{"formula": "zirconium diselenide", "sg": "R-3m", "xc": "r2SCAN+D3(BJ)-ATM", "unit cell volume (hexagonal axes) [Å³]": 238.3, "number of atoms in the cell": 9}
{"formula": "AlB2-type ZrB2", "sg": "P6/mmm", "xc": "r²SCAN", "unit cell volume (Z = 1) [Å³]": 30.85}